Calculated properties

With DFT (r2SCAN), we obtain for Br in an interstitial position in Zr2BN in Cmcm (remark: with the framework broken) a binding energy of an extra bromine atom to the host lattice of -5.41 eV.